Calculated properties

crystal	symmetry	functional	remark	result
HfZr2NbN4	P3m1	N12	-	unit cell volume (8 atoms) 89.60 Å³
orthorhombic Ca3Zn2Cd2 intermetallic	Immm, No. 71	DFT (PBEsol)	-	unit cell volume 351.6 Å³; number of atoms in the cell 14
orthorhombic YBO3	Pnma, No. 62	DFT (PBEsol)	doubtful: it relaxed to a cell whose proportions differ from the given one's by over 8%	unit cell volume 211.2 Å³; number of formula units Z 4; volume per atom 10.56 Å³
tetragonal La5YMg4 intermetallic	P4/mmm, No. 123	DFT (r2SCAN)	-	unit cell volume (Z = 1) 325.5 Å³
tetragonal silver oxide Ag4O3	I4_1/amd, No. 141	DFT (r2SCAN)	-	unit cell volume 452.0 Å³; number of formula units Z 4
orthorhombic tin hafnium oxide Sn3HfO8	C222, No. 21	DFT (PBEsol)	-	unit cell volume 332.1 Å³; number of formula units Z 2
orthorhombic Ta2AuBe2 intermetallic	Immm, No. 71	DFT (r2SCAN)	-	unit cell volume 135.1 Å³; number of atoms in the cell 10; volume per atom 13.51 Å³
rhombohedral Mg2TlSbO6	R-3, No. 148	r²SCAN+rVV10	-	unit cell volume (hexagonal axes, Z = 6) 691.2 Å³; volume per atom 11.52 Å³
BaAlBr6	Fm-3m	DFT (LDA)	-	unit cell volume (Z = 4) 1354 Å³; volume per atom 42.32 Å³
monoclinic gallium indium oxide GaInO3	Cm, No. 8	MACE-MPA-0+D3(BJ) (machine-learned potential)	-	unit cell volume 247.7 Å³; number of atoms in the cell 20; volume per atom 12.38 Å³
cubic WRh2Zn intermetallic	Fm-3m, No. 225	DFT (r2SCAN)	-	unit cell volume 228.5 Å³; number of atoms in the cell 16
monoclinic ordered Ta0.5Nb0.5PtS3Se	Cm, No. 8	HSE06+D3(BJ)	-	unit cell volume 433.8 Å³; number of atoms in the cell 24; volume per atom 18.07 Å³
triclinic NaH7S4O16	P1, No. 1	r²SCAN+rVV10	-	unit cell volume 302.1 Å³; number of atoms in the cell 28; volume per atom 10.79 Å³
tetragonal lithium strontium copper oxide LiSr2CuO4	P4/mmm, No. 123	DFT (PBEsol)	-	unit cell volume (8 atoms) 102.9 Å³
tetragonal PdCu4Zn2 intermetallic	I4/mmm, No. 139	DFT (r2SCAN)	-	unit cell volume (14 atoms) 174.4 Å³
CoNi2Ge2	Pnma	DFT (r2SCAN)	-	unit cell volume (Z = 8) 495.2 Å³; volume per atom 12.38 Å³
tetragonal nickel copper indium germanide Ni4CuInGe	P4/mmm, No. 123	DFT (r2SCAN)	-	unit cell volume 91.14 Å³; number of atoms in the cell 7
ZrTiS4	I-4m2	PET-MAD-S 1.6 (machine-learned potential)	-	unit cell volume 265.1 Å³; number of atoms in the cell 12
orthorhombic Ti2TaSn intermetallic	Cmcm, No. 63	DFT (r2SCAN)	-	unit cell volume (Z = 4) 286.4 Å³; volume per atom 17.90 Å³
trigonal cadmium mercury selenide CdHgSe2	P3m1, No. 156	DFT (r2SCAN)	-	unit cell volume 117.3 Å³; number of formula units Z 1; volume per atom 29.33 Å³
MoV3C4	Pmm2	GFN1-xTB (tight binding)	-	unit cell volume (Z = 1) 88.85 Å³; volume per atom 11.11 Å³
tetragonal Mg4PtCu intermetallic	I422, No. 97	PET-OMat-S (machine-learned potential)	-	unit cell volume 221.3 Å³; number of atoms in the cell 12
cubic gallium antimonide GaSb	Pa-3, No. 205	DFT (PBEsol)	-	unit cell volume (Z = 8) 415.8 Å³; volume per atom 25.99 Å³
monoclinic Bi2Mg4K2TeSe	P2_1, No. 4	r²SCAN+rVV10	-	unit cell volume 632.6 Å³; number of formula units Z 2
monoclinic yttrium chromium titanium oxide Y2CrTiO6	P2_1/c, No. 14	r²SCAN+U	-	unit cell volume 225.6 Å³; number of atoms in the cell 20
monoclinic Mn2BrCl3	P2_1, No. 4	r²SCAN+U+rVV10	-	unit cell volume 277.0 Å³; number of formula units Z 2
cubic ScNi intermetallic	Pm-3m, No. 221	vdW-DF2	-	unit cell volume 33.37 Å³; number of formula units Z 1
tetragonal erbium zirconium antimonide ErZrSb	I4/mmm, No. 139	DFT (r2SCAN)	-	unit cell volume 298.1 Å³; number of atoms in the cell 12
tetragonal hafnium vanadium silicide HfVSi	I4/mmm, No. 139	DFT (PBE)	-	unit cell volume 192.6 Å³; number of atoms in the cell 12
rhombohedral LaRbSeTe	R3m, No. 160	LC-ωPBE	-	unit cell volume (hexagonal axes) 442.1 Å³; number of atoms in the cell 12
tetragonal Mg3WPd12 intermetallic	P4/mmm, No. 123	DFT (PBEsol)	-	unit cell volume (16 atoms) 237.2 Å³
pyrite-type MnTe2	Pa-3, No. 205	r²SCAN+rVV10	-	unit cell volume 328.2 Å³; number of formula units Z 4